According to r2SCAN+rVV10, cubic CsTl₃Cl₄ (space group Im-3m) has a mass density of 6.35 g/cm^3, a signed distance to the hull of all other phases (positive above) of 22 meV atom⁻¹ and a cohesive energy (E_coh) of 3.11 eV atom⁻¹.
At the r2SCAN+U+rVV10 level, orthorhombic CrCl₂ (space group Immm) shows a mass density of 2.62 g/cm^3 and a signed distance to the hull of all other phases (positive above) of 91 meV atom⁻¹. In the lab, CrCl2 (Pnnm) shows a density of 2.93 g/cm³.
At the r²SCAN level, tetragonal ZrCoGa₅ (space group P4/mmm) shows a mass density of 7.48 g/cm^3, a cohesive energy (E_coh) of 3.93 eV atom⁻¹ and a total DOS at the Fermi energy of 0.316 per eV per atom.
According to r²SCAN, LiCuHfSe2S (space group Cmcm) has a mass density of 6.14 g/cm^3, a signed distance to the hull of all other phases (positive above) of 48 meV atom⁻¹ and a cohesive energy (E_coh) of 4.52 eV atom⁻¹.
At the r2SCAN+rVV10 level, tetragonal BaCoS₂ (space group P4/nmm) shows a mass density of 4.89 g/cm^3 and a cohesive energy (E_coh) of 4.76 eV atom⁻¹.
At the r²SCAN level, trigonal Cs₂Au₃Zn₃ (space group P3m1) shows a mass density of 7.45 g/cm^3, a signed distance to the hull of all other phases (positive above) of 23 meV atom⁻¹, a cohesive energy (E_coh) of 2.27 eV atom⁻¹ and a total DOS at the Fermi energy of 0.32 per eV per atom.
At the r2SCAN+rVV10 level, cubic CsK₂As (space group Fm-3m) shows a mass density of 3.47 g/cm^3, a signed distance to the hull of all other phases (positive above) of -8 meV atom⁻¹ and a cohesive energy (E_coh) of 1.90 eV atom⁻¹.
At the r²SCAN level, tetragonal SrTl₃ (space group I4/mmm) shows a mass density of 9.52 g/cm^3, a signed distance to the hull of all other phases (positive above) of 46 meV atom⁻¹, a cohesive energy (E_coh) of 2.30 eV atom⁻¹ and a total DOS at the Fermi energy of 0.50 per eV per atom.